Computed values

r²SCAN+U+rVV10 run on MnBrCl (space group Pmn21, no. 31) finished: crystallographic density D_x = 3.88 g/cm^3
r²SCAN+rVV10 run on CaTe2Br (space group Cmcm), wavelength: 633, thickness: 10 finished: minimum plasma frequency over polarization directions = 0.10 eV, width of the transparency window above the lowest plasmon = 0.00 eV, optical reflectivity at a wavelength of 633 nm = 69 %, Q_LSP (−ε′/ε″) at 633 nm = 6.37, L* colour parameter = 86, a* value = -3